DFT results

Al2Ca3Pd4 [No. 12] was studied in r2SCAN, where its unit cell volume (18 atoms) equals 382.3 Å³. Within PBE, B4Mn2SiV [No. 47] is found to have a unit cell volume of 67.52 Å³ and a number of formula units Z of 1. Within HSE06, dimagnesium carbide (Mg2C) [No. 225] is found to have a unit cell volume (Z = 4) of 158.7 Å³. Within PBEsol, Lu3NRhZn2 [No. 227] is found to have a unit cell volume of 1838 Å³ and a number of formula units Z of 16. Within r2SCAN+U, Mn9Ni3O16 [No. 1] is found to have a unit cell volume (Z = 1) of 301.3 Å³ and a volume per atom of 10.76 Å³. Within SCAN+rVV10, S2Se2TiW [No. 160] is found to have a unit cell volume (hexagonal axes) of 357.5 Å³, a number of atoms in the cell of 18 and a volume per atom of 19.86 Å³. B3InN4 [No. 6] was studied in PBEsol, where its unit cell volume equals 69.23 Å³, its number of atoms in the cell equals 8 and its volume per atom equals 8.653 Å³. As5GaIn4 [No. 8] was studied in r2SCAN, where its unit cell volume equals 545.4 Å³ and its number of atoms in the cell equals 20. Within LAK, PbSnTe2 [No. 166] is found to have a unit cell volume (hexagonal axes) of 434.8 Å³ and a number of formula units Z of 3. Within PET-MAD-S 1.6 (machine-learned potential), Al6Ga3Hf2Zr [No. 69] is found to have a unit cell volume (Z = 4) of 826.5 Å³ and a volume per atom of 17.22 Å³. Within HSE06, Ge3Si2 [No. 141] is found to have a unit cell volume (20 atoms) of 434.1 Å³. Within r2SCAN, Cd4Se5Sn [No. 139] is found to have a unit cell volume of 475.0 Å³ and a number of atoms in the cell of 20. CdZn3Se3Te [Imm2] was studied in HSE06, where its unit cell volume (32 atoms) equals 830.9 Å³. BaFLiTe [No. 129] was studied in HSE06, where its unit cell volume equals 197.9 Å³ and its number of formula units Z equals 2. Within PBE, AsIn3PSb [No. 44] is found to have a unit cell volume (12 atoms) of 368.2 Å³ and a volume per atom of 30.69 Å³. Within HSE06, AlCu2GaTe4 [No. 7] is found to have a unit cell volume of 442.7 Å³ and a number of formula units Z of 2.